First-principles data

tetragonal Au2InSn2Sb in P-4m2, #115
functional: PET-MAD-S 1.6 (machine-learned potential)
volume of the conventional unit cell (Z = 1): 152.3 Å³

orthorhombic ordered HgSe0.25Te0.75 in Fmm2, #42
functional: GGA-PBEsol
volume of the unit cell: 1061 Å³
number of atoms in the cell: 32
volume per atom: 33.14 Å³

rhombohedral In2S2Se in R-3m, #166
functional: HSE06+D3
conventional cell volume (hexagonal axes): 353.8 Å³
number of atoms in the cell: 15

orthorhombic BaCuAs in Cmcm, #63
functional: r²SCAN
unit cell volume (12 atoms): 354.8 Å³
volume per atom: 29.56 Å³